DFT results

| Crystal | Symmetry | Functional | Computed minimum direct energy gap [eV] | Computed electronic band gap E$_{g}$ with SOC included [eV] |
|---|---|---|---|---|
| InAgLi$_{2}$Cl$_{6}$ | R3, #146 | hybrid DFT (HSE06) | 3.74 | 3.67 |
| LiAcZr2N4 | Cmcm | DFT (r2SCAN) | 0.60 | 0.38 |